BiGaNi₂ (Pmn2₁) was studied in DFT (PBE), where its cell volume V (8 atoms) equals 130.4 Å³ and its volume per atom equals 16.30 Å³.

Ti₂SiGeO₈ (I4̄m2) was studied in SevenNet-l3i5+D3(BJ) (machine-learned potential), where its cell volume V equals 245.6 Å³ and its number of formula units Z equals 2.

Within DFT (r2SCAN), GaSmRbH₇ (P2₁/c) is found to have a cell volume V of 1121 Å³ and a number of formula units Z of 8.

MgZn3Ge4As8 (P1) was studied in hybrid DFT (HSE06), where its cell volume V equals 372.7 Å³, its number of formula units Z equals 1 and its volume per atom equals 23.30 Å³.

TiMo4Cr3N8 (P3m1) was studied in DFT (PBEsol), where its cell volume V (16 atoms) equals 144.8 Å³ and its volume per atom equals 9.052 Å³.

Within vdW-DF3-opt2, AsOF (Pnma) is found to have a cell volume V (Z = 4) of 174.1 Å³.

RuAsSe (P21/c) was studied in PET-MAD-S 1.6 (machine-learned potential), where its cell volume V equals 212.3 Å³ and its number of atoms in the cell equals 12.

YAgOS (I-4m2) was studied in PET-MAD-S 1.6 (machine-learned potential), where its cell volume V equals 287.4 Å³, its number of formula units Z equals 4 and its volume per atom equals 17.96 Å³.

Fe2Ni4MgHgN2 (I4/mmm) was studied in DFT (PBEsol), where its cell volume V equals 220.2 Å³, its number of formula units Z equals 2 and its volume per atom equals 11.01 Å³.

Within r2SCAN+rVV10, Ge₂Br₃Cl (C2/m) is found to have a cell volume V of 706.6 Å³ and a number of formula units Z of 4.

Cs2KRbCa4Bi4 (I4mm) was studied in PET-OMat-S (machine-learned potential), where its cell volume V equals 1076 Å³ and its number of formula units Z equals 2.

Cs2PtC2 (P-3m1) was studied in DFT (r2SCAN), where its cell volume V equals 146.2 Å³ and its number of atoms in the cell equals 5.

Within DFT (r2SCAN), Pt₃Sc₂Mg₂ (R3̄m) is found to have a cell volume V (hexagonal axes) of 389.0 Å³ and a number of formula units Z of 3.

Within DFT-LDA, CSi3 (P3m1) is found to have a cell volume V of 56.59 Å³ and a number of formula units Z of 1.

Sr₃BrCl₂F₃ (Pmmn) was studied in DFT (PBE), where its cell volume V (Z = 2) equals 381.1 Å³.

Within DFT (r2SCAN), In₈Pt₆Si (R3̄) is found to have a cell volume V (hexagonal axes) of 877.9 Å³, a number of formula units Z of 3 and a volume per atom of 19.51 Å³.